DFT results

Crystal & Space group & Theory & λ \\
\hline
LuIn2 & P6/mmm & linear response in PBEsol & 0.45 \\
LiSn₂Se₃ & Cmcm & linear response in r2SCAN & 1.13 \\